DFT results

With HSE, we obtain for S vacancy in SrCuScS3 (Cmcm) (site 8f at 0 0.37 0.56) (remark: further charges may be stable) a double donor level (2+/1+) above Ev of 1.06 eV, a double donor level (2+/1+) below Ec of 0.83 eV, a donor level (1+/0) above Ev of 1.27 eV and a donor ionization energy (1+/0) of 0.62 eV.
With HSE, we obtain for Sn vacancy in ilmenite-type ZnSnO3 (R-3) a donor level (1+/0) above Ev of 1.86 eV, a donor ionization energy (1+/0) of 1.50 eV, a transition level (0/2−) above Ev of 2.11 eV, a transition level (0/2−) below Ec of 1.24 eV, a transition level (2−/4−) above Ev of 2.59 eV and a transition level (2−/4−) below Ec of 0.76 eV.
With r2SCAN+rVV10 with HSE06 band edges, we obtain for Te on Zn's site in Zn2TeSe (Cm) (site 2a at 0.24 0 0.75) a double donor level (2+/1+) above Ev of 0.14 eV, a double donor level (2+/1+) below Ec of 1.97 eV, a donor level (1+/0) above Ev of 0.72 eV, a donor ionization energy (1+/0) of 1.38 eV, an acceptor ionization energy (0/1−) of 1.42 eV and an acceptor level (0/1−) below Ec of 0.68 eV.
With HSE, we obtain for Cl incorporated on the S sublattice in SrCa5S6 (C2/m) (Wyckoff position 8j (0.24, 0.33, 0.75)) (remark: further charges may be stable) a donor level (1+/0) above Ev of 3.38 eV and a donor ionization energy (1+/0) of 0.05 eV.
Calculations on a Mo vacancy complexed with F incorporated on the S sublattice in 2H-molybdenum disulfide (P63/mmc) with r²SCAN (remark: F_S–v_Mo(-3) may not be converged; at or just beyond a band edge in HSE06) yield a triple acceptor level (2−/3−) above Ev of 1.04 eV.
With HSE, we obtain for Eu incorporated on the Ba sublattice in BaAl(BO3)F2 (BABF) (P-62c) a donor level (1+/0) above Ev of 2.62 eV, a donor ionization energy (1+/0) of 5.69 eV, a transition level (0/2−) above Ev of 8.03 eV and a transition level (0/2−) below Ec of 0.27 eV.
With r2SCAN with HSE06 band edges, we obtain for S on Al's site in Ag2AlBS4 (I-4) an acceptor ionization energy (0/1−) of 1.05 eV, an acceptor level (0/1−) below Ec of 2.18 eV, a transition level (1−/3−) above Ev of 2.08 eV and a transition level (1−/3−) below Ec of 1.15 eV.
With r2SCAN with HSE06 band edges, we obtain for a native Si interstitial in Mg2SiO4 (magnesium orthosilicate) (P-3m1) (remark: further charges may be stable) a donor level (1+/0) above Ev of 5.18 eV and a donor ionization energy (1+/0) of 1.48 eV.
Calculations on B incorporated on the Ga site in non-crystalline gallium-oxygen (40 at.% Ga and 60 at.% O) (mean of the individual site values) with HSE (remark: this method failed its lab check; a learned potential made the glass; the carrier often lies away from the defect) yield a donor level (1+/0) above Ev of 0.89 eV and a donor ionization energy (1+/0) of 2.86 eV.
With r2SCAN with HSE06 band edges, we obtain for an O vacancy in K3Sm(PO4)2 (P21/m) (on the 2e position, fractional coordinates 0.94, 0.25, 0.9) (remark: further charges may be stable; By its imaginary polar vibration the perfect crystal would distort at 0 K, and these numbers are for the undistorted form; 4f levels left out) a double donor level (2+/1+) above Ev of 1.83 eV, a double donor level (2+/1+) below Ec of 5.00 eV, a donor level (1+/0) above Ev of 2.70 eV and a donor ionization energy (1+/0) of 4.13 eV.
Calculations on Co on Si's site in 4H-SiC (P63mc) (site 2b at 1/3 2/3 0.25) with HSE yield a donor level (1+/0) above Ev of 0.90 eV, a donor ionization energy (1+/0) of 2.24 eV, an acceptor ionization energy (0/1−) of 1.27 eV, an acceptor level (0/1−) below Ec of 1.88 eV, a double acceptor level (1−/2−) above Ev of 1.80 eV and a double acceptor level (1−/2−) below Ec of 1.35 eV.
With HSE, we obtain for Dy on Cu's site in CuGaOS (P21/c) (remark: further charges may be stable; 4f levels left out) a double donor level (2+/1+) above Ev of 1.22 eV, a double donor level (2+/1+) below Ec of 0.12 eV, a donor level (1+/0) above Ev of 1.31 eV and a donor ionization energy (1+/0) of 0.03 eV.
Calculations on Co incorporated on the Cu sublattice in CaCu2S2 (P-3m1) with r2SCAN with HSE06 band edges (remark: further charges may be stable) yield a donor level (1+/0) above Ev of 0.80 eV and a donor ionization energy (1+/0) of 1.62 eV.
With r2SCAN with HSE06 band edges, we obtain for Ho incorporated on the Ca sublattice in CaLaGa3S7 (P21) (remark: 4f levels left out) a transition level (1+/1−) above Ev of 2.71 eV and a transition level (1+/1−) below Ec of 0.62 eV.
Calculations on Mg on In's site in CuHg2InS4 (Pmn21) with HSE yield an acceptor ionization energy (0/1−) of 0.03 eV and an acceptor level (0/1−) below Ec of 0.69 eV.
With HSE, we obtain for an O vacancy in CdI2-type nickel dioxide a double acceptor level (1−/2−) above Ev of 1.93 eV and a double acceptor level (1−/2−) below Ec of 0.55 eV.
With DD-RSH-CAM, we obtain for a S vacancy in Ag3NbS4 (P-43m) a donor level (1+/0) above Ev of 0.19 eV, a donor ionization energy (1+/0) of 3.20 eV, an acceptor ionization energy (0/1−) of 3.02 eV and an acceptor level (0/1−) below Ec of 0.37 eV.
With HSE, we obtain for C incorporated on the N sublattice in BaSiN2 (Cmce) (on the 8e position, fractional coordinates 0.25, 0.4, 0.25) a donor level (1+/0) above Ev of 0.48 eV, a donor ionization energy (1+/0) of 3.65 eV, an acceptor ionization energy (0/1−) of 1.42 eV and an acceptor level (0/1−) below Ec of 2.70 eV.
With HSE, we obtain for a H interstitial complexed with Al incorporated on the Ti sublattice in anatase (titanium dioxide) a donor level (1+/0) above Ev of 0.66 eV and a donor ionization energy (1+/0) of 2.99 eV.
Calculations on Zr incorporated on the Si sublattice complexed with S incorporated on the O sublattice in α-quartz silica (P3221) with r²SCAN (remark: the host may rearrange around S_O–Zr_Si(+2)) yield a double donor level (2+/1+) above Ev of 0.46 eV.
With DD-RSH-CAM, we obtain for a H interstitial in fergusonite yttrium tantalate (C2/c) a transition level (1+/1−) above Ev of 4.99 eV and a transition level (1+/1−) below Ec of 1.99 eV.
With r2SCAN with HSE06 band edges, we obtain for a Sn-on-Bi antisite defect in BiSnSbO6 (P-31c) (remark: further charges may be stable) a transition level (1+/1−) above Ev of 2.00 eV and a transition level (1+/1−) below Ec of 1.44 eV.
With HSE, we obtain for Tb incorporated on the Cd sublattice in Mg2CdTe3 (Cc) (remark: 4f levels left out) a transition level (1+/1−) above Ev of 2.42 eV and a transition level (1+/1−) below Ec of 0.29 eV.
Calculations on Sn incorporated on the Sb sublattice in BiSbTe3 (R3m) with r2SCAN+rVV10 with HSE06 band edges yield an acceptor ionization energy (0/1−) of 0.00 eV and an acceptor level (0/1−) below Ec of 0.64 eV.